* Sc4Pt2AuAg (R-3m): LDA (remark: doubtful: it includes the strain energy of another functional's geometry) formation energy -0.93 eV/atom